First-principles data

r2SCAN+rVV10 gives rhombohedral HgIn₄P₄S in R3m a ΔEf of -0.34 eV per atom.